{"compound": "AgAlS2", "space_group": "R-3m", "method": "r2SCAN+rVV10", "theoretical density [g/cc]": 4.81, "ΔE vs. competing phases [meV per atom]": 78, "cohesive energy per atom [eV/atom]": 4.09, "measured": "AgAlS2 (chalcopyrite, I-42d): density 3.94 g/cm³"}
{"compound": "ScIr3B2", "space_group": "P6/mmm", "method": "DFT-r2SCAN", "theoretical density [g/cc]": 13.85, "ΔE vs. competing phases [meV per atom]": 58, "cohesive energy per atom [eV/atom]": 6.98, "N(E_F) [per eV per atom]": 0.15}
{"compound": "2H-TaTe2", "space_group": "P63/mmc", "system": "no spin", "method": "r2SCAN+rVV10", "theoretical density [g/cc]": 8.92, "N(E_F) [per eV per atom]": 0.92, "measured": "TaTe2 (monoclinic, C2/m): density 9.4 g/cm³ (298 K)"}
{"compound": "Ni5Al3Si2", "space_group": "R-3m", "method": "DFT-PBE", "theoretical density [g/cc]": 6.14, "ΔE vs. competing phases [meV per atom]": 37, "cohesive energy per atom [eV/atom]": 4.88, "N(E_F) [per eV per atom]": 0.32}
{"compound": "Li3Cr2TcO6", "space_group": "C2/m", "method": "r2SCAN+rVV10", "theoretical density [g/cc]": 5.00, "cohesive energy per atom [eV/atom]": 5.19}
{"compound": "KLiO", "space_group": "P4/nmm", "method": "DFT-r2SCAN", "theoretical density [g/cc]": 2.65, "ΔE vs. competing phases [meV per atom]": 18, "cohesive energy per atom [eV/atom]": 3.31}
{"compound": "W2CoBe2", "space_group": "Immm", "method": "DFT-r2SCAN", "theoretical density [g/cc]": 13.36, "ΔE vs. competing phases [meV per atom]": 71, "cohesive energy per atom [eV/atom]": 5.77, "N(E_F) [per eV per atom]": 0.44}
{"compound": "CeMoO3", "space_group": "R3c", "method": "r2SCAN+U", "theoretical density [g/cc]": 7.02, "ΔE vs. competing phases [meV per atom]": 37}
{"compound": "TlSnF3", "space_group": "R3m", "method": "r2SCAN+rVV10", "theoretical density [g/cc]": 6.38, "ΔE vs. competing phases [meV per atom]": 67, "cohesive energy per atom [eV/atom]": 3.89}
{"compound": "BaYCuTe3", "space_group": "Cmcm", "method": "DFT-r2SCAN", "theoretical density [g/cc]": 5.90, "ΔE vs. competing phases [meV per atom]": -29, "cohesive energy per atom [eV/atom]": 4.29}
{"compound": "K4RhO5", "space_group": "I4", "method": "DFT-r2SCAN", "theoretical density [g/cc]": 3.26, "ΔE vs. competing phases [meV per atom]": 10, "cohesive energy per atom [eV/atom]": 3.56}
{"compound": "GdAuPb", "space_group": "F-43m", "method": "DFT-PBE", "theoretical density [g/cc]": 11.32, "ΔE vs. competing phases [meV per atom]": -37, "cohesive energy per atom [eV/atom]": 3.92, "N(E_F) [per eV per atom]": 0.11}